Calculated properties

LaYNi2B2N2 (space group P4mm); r2SCAN; main component Vzz of the EFG tensor at Ni -0.94 ×10²¹ V/m²; ηQ(Ni) 0.75; magnitude of e²qQ/h at the Ni site 3.68 MHz; Ni NQR frequency ν_NQR (highest line) 2.00 MHz